Computed values

r2SCAN meta-GGA gives Ga$_3$BN$_4$ in Cm an electron effective mass m* of 0.29 m₀.

r²SCAN+rVV10 gives Ac$_8$Mg$_7$Ir$_4$ in P$\bar{3}$ a theoretical bandgap of 0.00 eV.